DFT results

At the r2SCAN level, the (100) surface of half-Heusler CoSnTa (no spin) shows a surface energy per unit area of 2.51 J/m^2. According to HSE06, Sr2PdH6 (space group I4/mmm) has a theoretical electronic band gap of 0.00 eV. At the PBEsol level, rhombohedral AlIn2N4Sc (space group R-3m) (at 8 GPa) shows a theoretical electronic band gap of 1.74 eV. At the r2SCAN+rVV10 level, orthorhombic HgRa2Sb2 (space group Ibam) shows a mean Ra Bader volume of 35.9 Å³, a mean Hg Bader volume of 26.2 Å³ and a mean Sb Bader volume of 51.6 Å³. At the r2SCAN level, HfZrO4 (space group P-1) shows an electron DOS effective mass of 2.3 m0, an effective density of states in the conduction band at 300 K of 8.5e+19 per cm³, a CB1–CB2 separation of 0.45 eV, a hole eff. mass of 2.5 m0, a m*_DOS,h of 3.9 m0 and an effective valence band density of states (300 K) of 1.9e+20 per cm³. According to r2SCAN, hexagonal O3W (space group P6_3/mcm) (remark: has imaginary modes) has a largest imaginary phonon frequency of -144 cm⁻¹, a phonon cutoff frequency of 1057 cm⁻¹ and a highest LO phonon frequency at Γ of 1057 cm⁻¹. At the r2SCAN level, the (010) surface of Y4RhPd3 (space group Pmm2) (ending in Y2Pd2 over Y2RhPd) shows a work function φ of 3.41 eV. According to r2SCAN, La2RhCu (space group Amm2) has a spectral width of the hyperbolic regime of 0.00 eV and an average interband dielectric loss factor ε″ over the 800–2500 nm band of 31. According to r2SCAN, orthorhombic Au2P2Pb (space group Cmcm) has a shear modulus of elasticity of 31.0 GPa, an elastic modulus of 83.7 GPa, a Poisson's ratio ν of 0.35, a volumetric mass density of 10.4 g/cc, a modulus of hydrostatic compression of 88.3 GPa and a Ranganathan–Ostoja-Starzewski anisotropy index of 2.6. According to r2SCAN, β-SiZr (space group Cmcm) has a net spin moment of 0.00 μB/atom. According to r2SCAN+U, triclinic O9V5 (space group P1) has a μ0M of 0.57 T. At the r2SCAN level, wolframite-type O4ScTa shows a mean Sc Bader volume of 8.4 Å³, a mean Ta Bader volume of 9.1 Å³ and a mean O Bader volume of 13.1 Å³. At the r2SCAN level, trigonal BiHfO6Ta (space group P-31c) shows an elastic modulus c11 of 301 GPa, an elastic modulus c12 of 141 GPa, an elastic modulus c13 of 99.3 GPa, an elastic modulus c33 of 157 GPa, an elastic modulus c44 of 72.5 GPa and an elastic modulus c15 of 18.7 GPa. According to MS-PBEl, tetragonal FeMnNbSc (space group P4_2/mmc) has a net spin moment of 0.00 μB/atom. At the PBEsol+DMFT level, CaMnS2O8 (space group C2/m) (on the lattice of CaCoS2O8) shows a largest persistent d-electron local moment in the paramagnet of 4.861 Bohr magnetons and a largest instantaneous d-shell magnetic moment of 4.875 Bohr magnetons. According to r2SCAN, monoclinic Cl2K2N4O8Pt (space group P2_1/c) has a r2SCAN band gap before spin-orbit correction of 2.28 eV. According to r2SCAN+rVV10, RbNaHg2I6 (space group R3) has a Rb 4p electron count per atom (filled states) of 6.0, a mean energy of the filled rubidium 4p states measured from the valence band edge of -9.70 eV, a Hg 5d electron count per atom (filled states) of 10, a mean energy of the filled mercury 5d states measured from the valence band edge of -5.96 eV, an I 5p electron count per atom (filled states) of 5.5 and a mean energy of the filled iodine 5p states measured from the valence band edge of -1.05 eV. According to HSE06, electrons trapped by the film itself in a-Si-N-O (40 at.% N and 20 at.% O, balance Si) (mean over sites) (remark: this method failed its lab check in oxides; a learned potential made the glass) has a trap level Et − Ev (0/−1) of 3.75 eV, a trap depth Ec − Et (0/−1) of 0.93 eV, a trap level Et − Ev (−1/−2) of 3.22 eV, a trap depth Ec − Et (−1/−2) of 1.46 eV, a trap level Et − Ev (0/−2) of 3.49 eV and a trap depth Ec − Et (0/−2) of 1.20 eV. At the r2SCAN+rVV10 level, cubic aluminum arsenide (110)/tetragonal tin dioxide (100) shows a work per unit area to separate the interface into two free surfaces of 1.35 J/m^2, a minimum interfacial distance of 1.76 angstrom and an interfacial dipole of -0.572 eV. At the r2SCAN with HSE06 band edges level, a film of In3Zr on zirconia (remark: a learned potential made the glass; doubtful) shows a Schottky barrier Φp of 4.00 eV. At the RPBE level, the (100) surface of cubic Cd3HgS4 (space group P-43m) (remark: relaxed again to a volume 9% larger than its try's) shows a DFT-RPBE adsorption energy E_ads of H of 0.77 eV. At the PBEsol level, tetragonal Au3Ca4Sb (space group I4/mmm) shows a K0 of 54 GPa. At the r2SCAN+rVV10 level, cubic silicon (111)/trigonal thulium oxysulfide (0001) shows a minimum interfacial distance of 1.73 angstrom. According to MACE-MPA-0 (machine-learned potential), LaIrAuGa2 (space group P4/nmm) has a volume of 20.5 Å³ per atom.